According to DFT-HSE06, MnGaMoO6 (P42nm) has a computed energy band gap of 1.2 eV.

At the DFT-r2SCAN level, NbPd2Pt2 (C2/m) shows a bandgap calculated with spin–orbit coupling (SOC) of 0.00 eV.

At the r²SCAN with HSE06's shift level, amorphous ZrTaOx (Zr:Ta = 60:40) (remark: a learned potential made the glass) shows a computed optical gap E_opt from Tauc extrapolation of 4.789 eV and an index of refraction (n) for 633 nm light of 2.186.

According to DFT-r2SCAN, CaLa3Ir (P-1) has a K_0 of 20 GPa.

According to DFT-r2SCAN, Ta4Nb2In3C3 (C2/c) has an electronic density of states N(E_F) with SO coupling of 0.42 per eV per atom.

At the HSE06+D3(BJ) level, Ga2Al3B3N8 (P-6m2) shows a photon energy at which the absorption coefficient reaches 10 μm⁻¹ of 4.362 eV, a R(589 nm) of 11.39 %, an optical constant n at 589 nm of 2.019, an extinction coefficient k at 589 nm of 0.000, an optical constant n at 193 nm of 2.438 and an extinction coefficient k at 193 nm of 0.659.

At the DFT-r2SCAN level, amorphous Co–Fe–P (78 at.% Co, 6 at.% Fe and 16 at.% P) (remark: a learned potential made the glass) shows a density ρ of 8.19 g/cc.

At the r²SCAN+rVV10 level, Sr2CaP4 (Fdd2) shows a vibrational contribution to the free energy at 50 K of 36 meV/atom, a vibrational contribution to the free energy at 100 K of 33 meV/atom, a vibrational contribution to the free energy at 200 K of 16 meV/atom, a vibrational contribution to the free energy at 298 K of -11 meV/atom, a vibrational contribution to the free energy at 600 K of -136 meV/atom and a vibrational contribution to the free energy at 1000 K of -360 meV/atom.

At the DFT-r2SCAN level, Y2RhAgC (P4/mmm) shows a D(E_F) of 0.28 per eV per atom.

According to DFT-PBEsol, CaHSCl (P63mc) (in the SrHSCl lattice) has a low-frequency dielectric constant of 7.

According to DFT-r2SCAN, WTi2O6 (P-31m) has a net magnetic moment μ of 0.2 μB/atom.

At the r²SCAN+rVV10 level, SnBiP (C2/m) shows a real part of the dielectric function at 633 nm of -15 and an imaginary part of the dielectric constant at a wavelength of 633 nm of 23.

According to r²SCAN+U, LaCu2CmO4 (R-3m) has a K_0 of 111 GPa.

According to r²SCAN+rVV10, CsBaAcBr6 (P-31c) has a volume per atom of 46 Å³ per atom.

According to DFT-r2SCAN, RhPdGe2 (Pmc21) has an a-axis resistivity at 300 K of 27 micro-ohm cm, a ρ (I ∥ b) at 300 K of 83 micro-ohm cm and a resistivity ρ_c at T = 300 K of 56 micro-ohm cm.

According to HSE12s, RuAgPtNiAl4 (Pmmm) has a DOS within ~0.2 eV of E_F of 0.206 states/eV per atom.